DFT results

Crystal	Space group	Method	Remark	ΔH$_f$ [eV atom⁻¹]	lab value
Na2SiH6	P-3m1	r2SCAN	-	-0.14	-
La$_4$BiSb	Cmmm	PBEsol	doubtful: it includes the strain energy of another functional's geometry	-0.84	-
schiavinatoite (NbBO$_4$)	-	r2SCAN	-	-2.80	-
YNi4Be	P-6m2	r²SCAN+rVV10	-	-0.33	-
ScRh2Sn	Fm-3m	PBE	-	-0.85	-
CaO2	Pnma	HSE06	-	-1.86	CaO2 (CaC2 type, I4/mmm): formation enthalpy -157.5 kcal/mol (298 K)
KAlSiS$_4$	P4/nbm	r2SCAN	-	-1.26	-
HgZn$_2$SeTe$_2$	I-4m2	PET-OMat-S+D3(BJ) (machine-learned potential)	-	-0.34	-